r²SCAN run on K₂ZrTaO₆ in Fm-3m, no. 225, neutral N interstitial, supercell of 30 atoms finished: largest shift of a host atom = 0.466 Å
r²SCAN run on Fe3GaSi2 in P6/mmm, neutral C interstitial, 36-atom cell finished: largest shift of a host atom = 0.405 Å